Computed values

Within PBEsol, Zn$_3$NaKO$_4$ [Cm] is found to have a minimum optical phonon frequency ω$_{min}$ at the Γ point (imaginary modes negative) of 93.98 cm-1.
Zn$_6$Mg$_3$Sr$_2$ [Cmmm] was studied in r²SCAN, where its ratio of absorption cross-section to particle volume for a small sphere suspended in water at wavelengths of 400 to 700 nm equals 23 μm²/μm³ and its ratio of absorption cross-section to particle volume for a small sphere suspended in water at wavelengths of 700 to 1350 nm equals 3.9 μm²/μm³.
Within r²SCAN, YPtSn [P-62m] is found to have an electron–phonon coupling constant λ of 0.20, a partial λ of the lowest three phonon branches relative to λ$_{tot}$ of 36 %, a critical temperature for superconductivity of 0.00 K, a superconducting critical temperature T$_c$ (anisotropic calculation) of 0.00 K, an electronic heat capacity coefficient renormalised by electron-phonon coupling of 2.5 mJ/(K² mol of formula units) and a sum of the spin-up and spin-down DOS at the Fermi energy of 0.30 per eV per atom.
InPdMg$_4$ [I4/mcm] was studied in r²SCAN, where its magnitude of e²qQ/h at the In site equals 103 MHz and its highest In NQR frequency equals 17.2 MHz.
Within r²SCAN, ScBiO$_3$ [P2$_1$/c] is found to have a bismuth phonon band centre of 104 cm-1, a scandium phonon band centre of 275 cm-1 and an oxygen phonon band centre of 385 cm-1.
chalcopyrite ZnGeN$_2$ (temperature: 300) was studied in HSE06, where its HSE06 BTE lattice thermal conductivity κ$_L$ in the best-conducting direction at 300 K equals 70.48 W m-1 K-1, its isotopically pure mean κ$_L$ at 300 K (HSE06, BTE) equals 71.62 W m-1 K-1, its HSE06-BTE ratio of four-phonon to total scattering for heat-conducting modes at T = 300 K equals 3.4 %, its phonon mean-free-path at a normalised accumulated thermal conductivity of 0.5 at 300 K (Peierls–Boltzmann equation, HSE06) equals 309.1 nm, its a-axis lattice thermal conductivity at 300 K (BTE, HSE06) equals 62.81 W m-1 K-1 and its bb component of the lattice thermal conductivity tensor at 300 K (BTE with HSE06 force constants) equals 62.81 W m-1 K-1.
Within r2SCAN shifted to the HSE06 gap, Ca$_2$Sb$_2$O$_5$ [Pnma] is found to have a refractive index n along [100] at λ = 589 nm of 2.05, an index of refraction for b-polarized light (589 nm) of 2.19 and a n$_c$(589 nm) of 2.39.
Within r²SCAN, GaCo$_3$Mn$_2$ [Cmmm] is found to have an enthalpy of formation of -0.17 eV atom⁻¹.
Within r²SCAN, PmCe$_3$Na$_4$S$_8$ [R-3m] is found to have an energy separation to the next valence band of the same spin of 0.00 eV and an absolute energy difference between the majority- and minority-spin VBMs of 2.02 eV.
Within r²SCAN, CaPtAl3 [Pnma] is found to have an interband contribution to ε$_2$ at 3 eV of 14 and an interband contribution to ε$_2$ at 5 eV of 6.7.
C$_{15}$H$_{10}$Br$_4$N$_2$ [P-1] was studied in r2SCAN+rVV10 shifted to the HSE06 gap, where its threshold energy for direct absorption of 1 per micrometer equals 3.42 eV, its calculated offset of the absorption onset above the band gap equals 0.09 eV, its threshold energy for direct absorption of 10 per micrometer equals 4.25 eV, its absorption coefficient at 589 nm from direct transitions equals 0.00 per μm and its ideal PCE at 0.5 μm absorber thickness (direct transitions only) equals 1.0 %.
GeSb$_2$Te$_4$ [R3m] was studied in HSE06, where its calculated minimum vertical gap between the valence and conduction bands equals 0.43 eV and its calculated E$_g$ (with SOC) equals 0.00 eV.